Calculated properties

* amorphous (SiO2)0.824(Sc2O3)0.129(Al2O3)0.047: r²SCAN (remark: a learned potential made the glass) formation energy per atom -3.068 eV atom⁻¹